1. MoV₂B₆ (No. 191): r2SCAN average V Bader charge 1.31 e, average Mo Bader charge 1.02 e, average B Bader charge -0.60 e
2. AgRh₂Y₅ (No. 140): r2SCAN average Y Bader charge 1.38 e, average Rh Bader charge -2.38 e, average Ag Bader charge -2.13 e
3. TlGaI4 (P21/c): r²SCAN+rVV10 average Tl Bader charge 0.63 e, average Ga Bader charge 1.04 e, average I Bader charge -0.42 e
4. Ni3Rh2Pt4 (C2/m): r2SCAN average Ni Bader charge 0.40 e, average Rh Bader charge 0.06 e, average Pt Bader charge -0.33 e
5. C18H16O4 (P21): r²SCAN+rVV10 average C Bader charge 0.20 e, average H Bader charge 0.07 e, average O Bader charge -1.19 e
6. Ga₂NiMg₈ (No. 12): r2SCAN average Mg Bader charge 1.40 e, average Ni Bader charge -4.57 e, average Ga Bader charge -3.30 e
7. Y5Ni2Pd (I4/mcm): r2SCAN average Y Bader charge 1.32 e, average Ni Bader charge -2.01 e, average Pd Bader charge -2.51 e
8. CoVZr (No. 38): r2SCAN average Zr Bader charge 1.23 e, average V Bader charge 0.02 e, average Co Bader charge -1.25 e
9. Pb₃CoZr₅ (No. 193): r2SCAN average Zr Bader charge 1.19 e, average Co Bader charge -1.49 e, average Pb Bader charge -1.48 e
10. Sn₃Sc₇N₂ (No. 65): r2SCAN average Sc Bader charge 1.45 e, average Sn Bader charge -2.02 e, average N Bader charge -2.05 e
11. Cd₃Zr (No. 221): r2SCAN average Zr Bader charge 1.28 e, average Cd Bader charge -0.43 e
12. BaAg2(CO3)2 (P-3): r²SCAN+rVV10 average Ag Bader charge 0.68 e, average Ba Bader charge 1.67 e, average C Bader charge 2.33 e, average O Bader charge -1.28 e
13. Ag6AuBi (P4/mmm): r2SCAN average Ag Bader charge 0.04 e, average Au Bader charge -0.37 e, average Bi Bader charge 0.14 e
14. AlPt₂HfLa (No. 119): r2SCAN average La Bader charge 1.61 e, average Hf Bader charge 1.58 e, average Pt Bader charge -2.37 e, average Al Bader charge 1.54 e
15. IrBa₂S (No. 11): r²SCAN+rVV10 average Ba Bader charge 1.32 e, average Ir Bader charge -1.20 e, average S Bader charge -1.44 e
16. NpCaRbBr₆ (No. 163): r²SCAN+U average Rb Bader charge 0.88 e, average Ca Bader charge 1.57 e, average Np Bader charge 2.01 e, average Br Bader charge -0.74 e
17. Cu₂Ir₇La₃ (No. 166): r2SCAN average La Bader charge 1.56 e, average Ir Bader charge -0.70 e, average Cu Bader charge 0.10 e
18. Al₂Ir₂NiFeZr₂ (No. 115): r2SCAN average Zr Bader charge 1.63 e, average Fe Bader charge -0.52 e, average Ni Bader charge -0.68 e, average Ir Bader charge -2.69 e, average Al Bader charge 1.66 e
19. RhFeZrSi₂ (No. 119): r2SCAN average Zr Bader charge 1.69 e, average Fe Bader charge -0.07 e, average Rh Bader charge -1.41 e, average Si Bader charge -0.11 e
20. MoHfGe (No. 62): r2SCAN average Hf Bader charge 1.44 e, average Mo Bader charge -0.13 e, average Ge Bader charge -1.32 e
21. ordered RbI₀.₅Cl₀.₅ (No. 166): r²SCAN+rVV10 average Rb Bader charge 0.84 e, average I Bader charge -0.81 e, average Cl Bader charge -0.86 e
22. LuNiO₃ (lutetium nickelate) (No. 74): r²SCAN+U average Lu Bader charge 2.22 e, average Ni Bader charge 1.44 e, average O Bader charge -1.22 e
23. InNb₄C₃ (No. 194): r2SCAN average Nb Bader charge 1.51 e, average In Bader charge -0.49 e, average C Bader charge -1.85 e
24. BiBa₄I₃ (No. 13): r²SCAN+rVV10 average Ba Bader charge 1.23 e, average Bi Bader charge -1.90 e, average I Bader charge -1.01 e